{"compound": "orthorhombic YCoSi2", "space_group": "No. 63", "method": "r2SCAN", "plasma energy ħω_p along a [eV]": 5.0, "b-axis plasma energy [eV]": 2.8, "plasma energy along the c axis [eV]": 5.8}